Calculated properties

When Mg2NiIrGe2 [Ibam, orthorhombic] is calculated with DFT (r2SCAN), the n(Ni 3d) per atom summed over filled states is 8.9, the band center ε_3d − E_F of occupied Ni states is -2.23 eV, the n(Ir 5d) per atom summed over filled states is 8.2, the band center ε_5d − E_F of occupied Ir states is -3.56 eV, the n(Ge 4s) per atom summed over filled states is 1.6 and the band center ε_4s − E_F of occupied Ge states is -9.36 eV.
When L12 Mn3Rh is calculated with DFT (r2SCAN) (remark: metallic, and in good metals electrons carry most of the heat), the bulk/shear modulus ratio is 1.62, the longitudinal sound velocity is 5.41 km s⁻¹, the transverse sound velocity is 3.15 km s⁻¹, the average sound speed v_avg is 3.49 km s⁻¹, the Debye temperature θ_D is 431 K and the lower limit of lattice thermal conductivity is 1.1 W/m-K.
When K2Sb4S7 [C2/c] is calculated with r2SCAN+rVV10, the electron DOS mass m_de is 2.0 m₀, the CB effective density of states at 300 K is 6.8e+19 cm^-3, the energy difference between the first and second conduction bands is 0.00 eV, the hole effective mass is 2.2 m₀, the valence-band density-of-states effective mass is 3.4 m₀ and the valence band effective density of states N_v at 300 K is 1.6e+20 cm^-3.
We ran r2SCAN with HSE06 band edges on a chlorine-on-oxygen substitution in LaTa3O9 [Pnma, orthorhombic] (Wyckoff 4c, x = 0.44, y = 0.25, z = 0.52) (remark: further charges may be stable) and found that its (+1/-1) CTL above the VBM is 3.80 eV and its (+1/-1) CTL below the CBM is 0.50 eV.